Formula  Space group  System  Functional  Remark  Result
CaAu₂F₈  No. 97  p-type conduction  HSE06 + spin-orbit coupling  -  Seebeck coefficient at 900 K (doping 1e+18 per cm³) 874 μV/K; Seebeck coefficient at 900 K (doping 1e+19 per cm³) 675 μV/K; Seebeck coefficient at 900 K (doping 1e+20 per cm³) 477 μV/K; Seebeck coefficient at 900 K (doping 1e+21 per cm³) 278 μV/K
ScTi3Ag4  I4mm  -  r2SCAN meta-GGA  -  density 7.317 g/cm³; mean distance to the nearest neighbour 2.803 Å; lattice constant a 4.684 Å; lattice constant c 12.82 Å; mean distance from the Ti site to its 14 nearest neighbours 3.031 Å
CsYVCl₆  No. 149  -  r2SCAN+U+rVV10  -  site moments (V) 2.50 μB
K2Cu2VTe4  C222  -  r2SCAN+rVV10  -  net moment 0.11 μB/atom
NaBaZrF₇  No. 62  -  r2SCAN meta-GGA  -  rms displacement along one axis at 0 K (Na) 0.068 Å; rms displacement along one axis at 0 K (Ba) 0.038 Å; rms displacement along one axis at 0 K (Zr) 0.036 Å; rms displacement along one axis at 0 K (F) 0.065 Å
ZrSn₂S₃Se₃  No. 156  -  r2SCAN meta-GGA  doubtful: it includes the strain energy of another functional's geometry  energy of formation -0.84 eV/atom
La₂Ir₂Si₂C  No. 12  -  r2SCAN meta-GGA  -  permittivity at 633 nm (ε1) 6.2; permittivity at 633 nm (ε2) 16
Rb₂Cr₂Te₂S  No. 10  -  r2SCAN+rVV10  -  bulk modulus 31 GPa
BeCdSn2As4  I-42m  -  G0W0@HSE06 with spin-orbit coupling  -  inversion energy by G0W0 (negative if inverted) 0.80 eV; margin of the class by G0W0 0.80 eV; lasting inversion energy by G0W0 0.80 eV
Ag₂In₂SnS₆  No. 12  -  r2SCAN + spin-orbit coupling  -  valence spin splitting 0.00 meV; valence spin splitting coefficient α 0.00 eV Å; conduction spin splitting 0.00 meV; conduction spin splitting coefficient α 0.00 eV Å
MnPt₂Au  No. 123  -  r2SCAN meta-GGA  -  unscreened plasma energy of free electrons 5.57 eV; least unscreened plasma energy over polarisations 5.28 eV; lowest plasmon 21.81 eV; sunlight absorbed by an opaque piece 38 %; daylight through a 10 nm film 13 %; width of hyperbolic range 0.00 eV
V₂MoAl  No. 131  uniaxial [110] strain of -1.5%, laterally clamped  r2SCAN meta-GGA  -  mean distance to the nearest neighbour 2.463 Å; shortest distance from Mo to its first shell of neighbours 2.457 Å; longest distance from Mo to its first shell of neighbours 2.963 Å
Cd₄BeSe₅  No. 82  -  r2SCAN+rVV10  -  shear modulus 19.5 GPa; Young's modulus 52.6 GPa; Poisson ratio 0.35; density 5.54 g/cm³; hydrostatic bulk modulus 58.4 GPa; universal anisotropy index 0.92
RbYVBr₆  No. 163  -  r2SCAN+U+rVV10  -  energy of formation -1.79 eV/atom
Y₂MnTe₄  No. 227  -  r2SCAN+rVV10  -  distance to the next valence band of its spin 0.00 eV
V₆GeP  No. 200  -  r2SCAN meta-GGA  -  centre of the filled V d states -1.52 eV
Sc₃MgGa₂  No. 164  -  r2SCAN meta-GGA  -  states at the Fermi level 0.57 per eV per atom
TiMoN  No. 157  -  r2SCAN meta-GGA  -  volume 12.0 Å³/atom
Ti₂Al₃  No. 43  -  r2SCAN meta-GGA  -  density 3.666 g/cm³; mean distance to the nearest neighbour 2.671 Å; lattice constant a 9.226 Å; lattice constant b 13.15 Å; lattice constant c 5.277 Å; mean distance from the Ti site to its 13 nearest neighbours 2.926 Å
In₁₂Ga₄Ir₂O₁₅  No. 34  -  r2SCAN meta-GGA  -  hole mass (along b) 1.5 m_e; hole mass (along a) 2.8 m_e; hole mass (along c) 5.7 m_e
4H-SiC with an a-Hf₀.₆Ta₀.₄O₁.₆N₀.₄ overlayer  -  -  r2SCAN with hybrid band edges  a learned potential made the glass; this method failed a lab check: barrier for electrons  electron barrier -0.091 eV
Cd₄Te₃Se  No. 25  -  r2SCAN+rVV10 and r2SCAN  -  strongest infrared line 143 cm-1; strongest infrared line's intensity 262 km/mol; total infrared intensity 1069 km/mol; highest polar longitudinal frequency 188 cm-1
CaY2Zn4Si4  Immm  -  r2SCAN meta-GGA  -  elastic constant (C11) 124 GPa; elastic constant (C12) 48.8 GPa; elastic constant (C13) 46.6 GPa; elastic constant (C22) 179 GPa; elastic constant (C23) 51.5 GPa; elastic constant (C33) 192 GPa
ordered In₀.₂₅Al₀.₇₅As  No. 215  antisite arsenic on the aluminum sublattice (As_{Al})  HSE06 hybrid DFT  -  emission width at 300 K (electron capture at charge +1) 0.22 eV